{"formula": "1T-palladium ditelluride", "xc": "SCAN+rVV10", "cell volume V (3 atoms) [Å³]": 71.07}
{"formula": "monoclinic cuprous aluminum tetrachloride (CuAlCl4)", "sg": "No. 10", "xc": "PET-OMat-S+D3(BJ) (machine-learned potential)", "unit cell volume (6 atoms) [Å³]": 123.3}
{"formula": "cubic cadmium sulfide (CdS)", "sg": "No. 223", "xc": "r2SCAN+rVV10", "volume of the conventional unit cell (12 atoms) [Å³]": 373.3}
{"formula": "monoclinic Ag3LiBr4", "sg": "No. 12", "xc": "PBE", "unit cell volume [Å³]": 387.4, "number of atoms in the cell": 16}
{"formula": "SrCdSb2", "sg": "P21/m", "xc": "r2SCAN+rVV10", "cell volume V [Å³]": 236.6, "number of atoms in the cell": 8}
{"formula": "cubic MoGe3", "sg": "No. 223", "xc": "PET-OMat-S (machine-learned potential)", "unit cell volume (8 atoms) [Å³]": 129.1}
{"formula": "monoclinic Fe2Zr2Si2C", "sg": "No. 12", "xc": "r2SCAN", "conventional cell volume [Å³]": 195.9, "number of formula units Z": 2}
{"formula": "orthorhombic Mn5As4", "sg": "No. 36", "xc": "r2SCAN", "cell volume (Z = 4) [Å³]": 623.9}
{"formula": "hexagonal InHfB", "sg": "No. 187", "xc": "r2SCAN", "unit cell volume [Å³]": 99.30, "number of atoms in the cell": 6}
{"formula": "tetragonal ZnLi2Sc3", "sg": "No. 123", "xc": "PBEsol", "cell volume (Z = 1) [Å³]": 117.7}
{"formula": "tetragonal Sn4Au", "sg": "No. 88", "xc": "TM", "unit cell volume (20 atoms) [Å³]": 495.2}
{"formula": "orthorhombic Sc4NS2", "sg": "No. 65", "xc": "r2SCAN", "unit cell volume [Å³]": 249.1, "number of atoms in the cell": 14, "volume per atom [Å³]": 17.79}